Computed values

With PBEsol+D3, we obtain for the neutral Zn self-interstitial in Zn6SSe2Te3 (Cm, #8) (vs. pure elements, 24 atoms/cell) (remark: doubtful: it includes the strain energy of another functional's geometry) an E_form of 1.7 eV.

With hybrid DFT (HSE06), we obtain for PbAcAg2F8 (P-1) a computed Eg of 0.2 eV.

Calculations on Pm-3m NbO(100) on P4/mmm FePt(001) with r2SCAN+rVV10 yield a work of separation (WoS) of 4.26 J m-2, a shortest nearest-neighbour distance across the interface of 2.06 angstrom and a work function of NbO minus that of FePt of -1.09 eV.

Calculations on amorphous Si81La13Al6 oxynitride with 9% N with a learned potential yield a mass density ρm of 2.901 g/cc, an atomic density of 69.193 atoms/nm³ and an average coordination number of the cations of 4.347.

With hybrid DFT (HSE06), we obtain for a neutral N vacancy (site 3 of 3) in PbN3Cl (P21/m, #11) (periodic cell with 40 atoms) an average outward breathing displacement of the defect's nearest neighbours of -0.272 angstrom and a maximum atomic displacement in the host lattice of 0.428 angstrom.

Calculations on ScMn6Ge6 (P6/mmm) with DFT (r2SCAN) yield a formation energy of -0.3 eV per atom.

With r2SCAN+rVV10, we obtain for K2CdHBr5 (Cmc21, #36) a ΔE(VB1–VB2) of 0.00 eV.

With DFT (r2SCAN), we obtain for Ce2Tc3Cu (C2/m, #12) a 5d-projected local density of states at the Fermi level per eV per cerium atom of 0.52, a 4f-projected local density of states at the Fermi level per eV per cerium atom of 1.37, a 4d-projected local density of states at the Fermi level per eV per technetium atom of 0.59 and a 3d-projected local density of states at the Fermi level per eV per copper atom of 0.11.

Calculations on Sr2AuSb (Fm-3m, #225) with r2SCAN + SOC (remark: The undoped crystal's own electrons and holes change the coefficient by 10 μV/K or more up to 10¹⁸ per cm³ at 600 K and up to 10¹⁹ at 900 K, and the second set's often at heavier doping and lower temperature too. Those values hang on the gap, and on giving electrons and holes the same relaxation time. r2SCAN usually makes a gap too narrow. HSE06 gives these bands a gap of 0.70 eV) yield an intrinsic Seebeck coefficient at 600 K of 67 μV K⁻¹ and an intrinsic Seebeck coefficient at 900 K of 52 μV K⁻¹.

Calculations on Si on Hf's site next to interstitial O in HfZrO4 (Pc) (an ordered alloy) with hybrid DFT (HSE06) yield a metastable (-1/-2) level relative to the valence band maximum of 1.64 eV and a metastable (-1/-2) level's depth below the conduction band minimum of 3.95 eV.

With DFT (r2SCAN), we obtain for InGa3N4 (P3m1, #156) a first moment of the normalized indium partial phonon density of states of 175 cm-1, a first moment of the normalized gallium partial phonon density of states of 232 cm-1 and a first moment of the normalized nitrogen partial phonon density of states of 565 cm-1.

With hybrid DFT (HSE06), we obtain for TiVCl6 (P-31m, #162) a max abs(m) in V atomic spheres of 2.24 μB.

With PET-MAD-S 1.6 (machine-learned potential), we obtain for Ba2SrBr6 (P-62m, #189) an average volume per atom of 33 A^3/atom.

With DFT (r2SCAN), we obtain for Ca2MgPt2 (Immm, #71) a single-crystal elastic constant C11 of 127 GPa, a single-crystal elastic constant C12 of 65.7 GPa, a single-crystal elastic constant C13 of 51.0 GPa, a single-crystal elastic constant C22 of 147 GPa, a single-crystal elastic constant C23 of 38.5 GPa and a single-crystal elastic constant C33 of 105 GPa.

With DFT (r2SCAN), we obtain for ZrPtAgIn (F-43m, #216) an average net Bader charge per Zr atom of 1.69 e, an average net Bader charge per Pt atom of -1.60 e, an average net Bader charge per Ag atom of -0.48 e and an average net Bader charge per In atom of 0.39 e.

With hybrid DFT (HSE06), we obtain for SnTa3(PO4)6 (R3, #146) a computed Eg of 0.8 eV.

With r2SCAN+rVV10, we obtain for Ba2LaAlS5 (Cmc21, #36) (T = 600 K) a frequency at which the normalised accumulated lattice thermal conductivity reaches 50% of 40 cm-1 and a frequency at which the normalised accumulated lattice thermal conductivity reaches 90% of 132 cm-1.

With DFT (r2SCAN), we obtain for Pd8Sn2Sb (Immm, #71) an average Bader volume of Pd of 17.0 Å3, an average Bader volume of Sn of 15.9 Å3 and an average Bader volume of Sb of 17.4 Å3.

With hybrid DFT (HSE06), we obtain for Be5Fe (F-43m, #216) (uniaxial [001] strain of +1.5%) a magnetic moment per atom of 0.4 μB/atom.

With DFT (r2SCAN), we obtain for TbY3S6 (P21/m, #11) (remark: 4f levels left out) an E_above_hull of 8 meV/atom and a D_calc of 4.41 g/cc.

Calculations on C3H5N2NaO4S (P21/c, #14) with r2SCAN+rVV10 yield an occupation n_2p per C atom of 2.9, a centre of gravity of the occupied C 2p states with respect to the top of the valence band of -4.26 eV, an occupation n_2p per O atom of 4.9, a centre of gravity of the occupied O 2p states with respect to the top of the valence band of -2.79 eV, an occupation n_2p per N atom of 3.4 and a centre of gravity of the occupied N 2p states with respect to the top of the valence band of -4.26 eV.

Calculations on Rb2KZnBr5 (I4/mcm, #140) with r2SCAN+rVV10 yield a ΔE(VB1–VB2) of 0.00 eV.

With DFT (r2SCAN), we obtain for NiV2S4 (Fd-3m, #227) an average Bader volume of Ni of 12.5 Å3, an average Bader volume of V of 9.3 Å3 and an average Bader volume of S of 21.4 Å3.

With DFT (r2SCAN), we obtain for KB4CN3 (P63/mmc, #194) an average volume per atom of 13 A^3/atom.